Within revTPSS, TlBiTe₂ (No. 166) is found to have a formation energy of -0.29 eV/atom.